Calculations on SrZn<sub>2</sub>GaAl (Imm2) with r2SCAN yield an E above hull of 9 meV/atom, a cohesive energy of 2.61 eV/atom, an electronic DOS g(E<sub>F</sub>) of 0.31 per eV per atom, an unrenormalised electronic heat capacity coefficient of 3.60 mJ/(mol K²) and a mass density of 5.17 g/cm3.
With r2SCAN, we obtain for ThSn<sub>2</sub> (Cmcm) an E above hull of 0.0 meV/atom, a cohesive energy of 4.74 eV/atom, an electronic DOS g(E<sub>F</sub>) of 0.35 per eV per atom, an unrenormalised electronic heat capacity coefficient of 2.49 mJ/(mol K²), a mass density of 9.09 g/cm3 and a SOC-corrected formation energy of -0.591 eV/atom.
Calculations on K6PtF12 (R-3) with r2SCAN yield an E above hull of 64 meV/atom, a cohesive energy of 3.45 eV/atom, an electronic DOS g(E<sub>F</sub>) of 0.67 per eV per atom, an unrenormalised electronic heat capacity coefficient of 30.0 mJ/(mol K²), a mass density of 3.03 g/cm3 and a SOC-corrected formation energy of -2.336 eV/atom.
Calculations on CaNiGa<sub>3</sub> (I4mm) with r2SCAN yield an E above hull of 52 meV/atom, a cohesive energy of 3.53 eV/atom, an electronic DOS g(E<sub>F</sub>) of 0.44 per eV per atom, an unrenormalised electronic heat capacity coefficient of 5.15 mJ/(mol K²) and a mass density of 5.71 g/cm3.
With r2SCAN, we obtain for Y<sub>3</sub>Mg<sub>3</sub>RhCuAg (P-6) an E above hull of 0.0 meV/atom, a cohesive energy of 3.70 eV/atom, an electronic DOS g(E<sub>F</sub>) of 0.88 per eV per atom, an unrenormalised electronic heat capacity coefficient of 18.72 mJ/(mol K²) and a mass density of 5.18 g/cm3.
With r²SCAN+U, we obtain for CaFeO<sub>3</sub> (R-3c) an E above hull of 9 meV/atom, an electronic DOS g(E<sub>F</sub>) of 0.11 per eV per atom, an unrenormalised electronic heat capacity coefficient of 1.35 mJ/(mol K²) and a mass density of 4.46 g/cm3.
With r²SCAN+rVV10, we obtain for amorphous Ge23As20In6S51 (remark: a learned potential made the glass) a S<sub>vib</sub>(300 K) of 4.01 k_B per atom and a zero-point energy (ZPE) of 37.2 meV/atom.
Calculations on SrMgTl<sub>2</sub> (Fm-3m) with PBEsol yield a lowest optical phonon frequency at Γ (imaginary shown as negative) of 60.69 cm⁻¹, an α<sub>V</sub>/3 (300 K) of 24.29 ppm/K, a Grüneisen parameter at room temperature of 1.763, a Cp (300 K) of 101.68 J/(mol K) and a S(298.15 K) of 201.12 J/(mol K).
Calculations on rutile-type CrO<sub>2</sub> with r²SCAN+U, harmonic, at constant volume yield a vibrational heat capacity C<sub>v</sub> at 298 K from r2SCAN+U harmonic phonons of 53.1 J/(mol K).
Calculations on a (10-11)-oriented surface of IrPt<sub>3</sub>Ni<sub>3</sub> (R-3) (11.0 Å thick) with PBEsol+DMFT yield a γ of 45.878 mJ/(mol K²).
With r2SCAN, we obtain for LaPd<sub>2</sub>SnAs (P4/nmm) an E above hull of 124 meV/atom, a cohesive energy of 4.58 eV/atom, an electronic DOS g(E<sub>F</sub>) of 0.57 per eV per atom, an unrenormalised electronic heat capacity coefficient of 6.75 mJ/(mol K²), a mass density of 8.44 g/cm3 and a SOC-corrected formation energy of -0.925 eV/atom.
Calculations on CaNiIn<sub>2</sub> (Cmcm) (element: In) with r²SCAN, harmonic yield a r2SCAN ratio of the top to the bottom of the first phonon gap (1 if gapless) of 1, a DFT-r2SCAN zero point energy of 24.2 meV/atom, an entropy of lattice vibrations at 298 K at the r2SCAN level of 154.8 J/(mol K), a r2SCAN In-projected mean phonon frequency ⟨ω⟩ of 107 cm⁻¹, an average force constant of the In atoms from the r2SCAN meta-GGA of 89 N/m and a one-dimensional root-mean-square displacement of indium at 0 K from r2SCAN of 0.0398 Å.
With r2SCAN, we obtain for L13 Pt<sub>3</sub>Cu an E above hull of 0.0 meV/atom, a cohesive energy of 5.38 eV/atom, an electronic DOS g(E<sub>F</sub>) of 0.73 per eV per atom, an unrenormalised electronic heat capacity coefficient of 6.84 mJ/(mol K²), a mass density of 18.62 g/cm3 and a SOC-corrected formation energy of -0.131 eV/atom.
With r2SCAN, we obtain for La<sub>2</sub>MgPd<sub>4</sub>Sb<sub>3</sub> (P-4m2) an E above hull of 31 meV/atom, a cohesive energy of 4.34 eV/atom, an electronic DOS g(E<sub>F</sub>) of 0.48 per eV per atom, an unrenormalised electronic heat capacity coefficient of 11.3 mJ/(mol K²), a mass density of 8.12 g/cm3 and a SOC-corrected formation energy of -0.978 eV/atom.
With r2SCAN, we obtain for Ti<sub>2</sub>MnFe<sub>3</sub> (R-3m) an E above hull of 0.0 meV/atom, a cohesive energy of 4.63 eV/atom, an electronic DOS g(E<sub>F</sub>) of 0.41 per eV per atom, an unrenormalised electronic heat capacity coefficient of 5.76 mJ/(mol K²) and a mass density of 6.55 g/cm3.
In experiments on ScVO4 (I41/amd), the linear thermal expansion coefficient is 3.9 10⁻⁶/K (zircon, along a, 293 to 1473 K, high-temperature XRD). Calculations on zircon-type ScVO<sub>4</sub> (I4<sub>1</sub>/amd) with r2SCAN yield an α<sub>V</sub>/3 (300 K) of 5.276 ppm/K, a Grüneisen parameter at room temperature of 1.006, a Cp (300 K) of 109.80 J/(mol K) and a S(298.15 K) of 107.40 J/(mol K).